Hf3PdZn2 (P4mm) was studied in r²SCAN, where its cell volume V (Z = 1) equals 108.1 Å³ and its volume per atom equals 18.01 Å³.
Within HSE06+D3, C6H6N2O4S (Cc) is found to have a cell volume V (Z = 4) of 770.1 Å³.
NiCu2Zn9 (P-1) was studied in r²SCAN, where its cell volume V (Z = 1) equals 155.4 Å³ and its volume per atom equals 12.95 Å³.
Within HSE, Cd2GeSiAs4 (I-4) is found to have a cell volume V of 394.2 Å³ and a number of formula units Z of 2.
Within r²SCAN, Ta8N13 (C2/m) is found to have a cell volume V of 1059 Å³ and a number of atoms in the cell of 84.
Pb5SSe3Te (I4mm) was studied in GFN1-xTB (tight binding), where its cell volume V (20 atoms) equals 545.0 Å³ and its volume per atom equals 27.25 Å³.
In3GaSbAs3 (Amm2) was studied in SCAN0, where its cell volume V equals 443.1 Å³ and its number of formula units Z equals 2.
pyrite-type RuSe2 was studied in GGA-PBE, where its cell volume V (Z = 4) equals 215.9 Å³ and its volume per atom equals 17.99 Å³.